First-principles data

According to r²SCAN+rVV10, IrO3F [P21/c] has a cell volume V of 244.0 Å³, a number of formula units Z of 4 and a volume per atom of 12.20 Å³.
At the GGA-PBEsol level, AuMg3 [#187] shows a volume of the unit cell (4 atoms) of 81.73 Å³.
At the DFT-LDA level, ordered In0.5Ga0.5Se0.5Te0.5 [#160] shows a unit cell volume (hexagonal axes, 12 atoms) of 344.5 Å³.
At the DFT-LDA level, ordered CsSr0.5Ca0.5Cl3 [#225] shows a conventional cell volume (40 atoms) of 1244 Å³.